Simulation summary

[hybrid DFT (HSE06)] monoclinic Ba2F6ORh in Cc: sizes of the largest moments within atomic spheres (O) = 0.42 μB